DFT results

Compound & Space group & System & Functional & Remark & Result \\
\hline
Rb₂AlH₅ & P4/mmm & - & SCAN & - & formation energy -0.33 eV/atom \\
Li₂GeO₃ & Cmc2₁ & - & GGA-PBE & - & electronic permittivity 3.03 \\
Tl₃ScPu₂Se₆ & C2/m & - & r2SCAN+rVV10 & - & electrons per atom (filled shells, Tl 6s) 1.9; band centre from the valence band top (filled shells, Tl 6s) -4.79 eV; electrons per atom (filled shells, Tl 6p) 0.9; electrons per atom (filled shells, Sc 3d) 1.6; electrons per atom (filled shells, Pu 6d) 2.0; electrons per atom (filled shells, Pu 5f) 5.3 \\
SrAg₂SiSTe₃ & Cm & - & MACE-MPA-0 (machine-learned potential) & without LO-TO splitting & highest zone-center phonon frequency 437 cm-1 \\
BaMg6Al2 & P4/mmm & - & r2SCAN meta-GGA & - & states at the Fermi level per eV per atom of its element (Ba 5d) 0.63; states at the Fermi level per eV per atom of its element (Al 3p) 0.51 \\
La₂Pt₄InSn₃ & P-4m2 & - & TASK & - & reflectance at 589 nm 48.63 %; refractive index at 589 nm 2.200; extinction coefficient at 589 nm 2.625; refractive index at 193 nm 1.659; extinction coefficient at 193 nm 1.854 \\
Y₂FeRh₂Ir₂B₄ & Fmmm & - & r2SCAN meta-GGA & - & states at Fermi level with spin-orbit coupling 0.17 per eV per atom; cohesive energy with spin-orbit coupling 6.21 eV/atom \\
Co₃Ge & Fm-3m & j: 0.7, double counting: fixed, bands: r2scan, kelvin: 600 & r2SCAN+DMFT at 600 K with J = 0.7 eV and a fixed double counting & - & magnetic ions' share of the states at the poorer edge of the gap by DMFT, taken as 0 if there is no gap or a wide band sets it 0.00 % \\
Ni₆In₂AlSn₃ & Pmm2 & - & r2SCAN meta-GGA & - & states at the Fermi level per eV per atom of its element (Ni 3d) 0.65; states at the Fermi level per eV per atom of its element (In 5s) 0.029; states at the Fermi level per eV per atom of its element (In 5p) 0.29; states at the Fermi level per eV per atom of its element (Al 3p) 0.25; states at the Fermi level per eV per atom of its element (Sn 5s) 0.039; states at the Fermi level per eV per atom of its element (Sn 5p) 0.29 \\
wurtzite CdTe & P6₃mc & Sb-for-Te substitution & r2SCAN+rVV10 with HSE06 band edges & further charges may be stable & unpaired electrons (charge 0) 1; unpaired electrons (charge -1) 0.00 \\
PbMnPuO₅ & C2/c & - & r2SCAN+U & - & net magnetic moment 0.88 μB/atom \\
Bi₃AuO₆ & Cmc2₁ & - & HSE06 hybrid DFT & - & calculated band gap 2.80 eV \\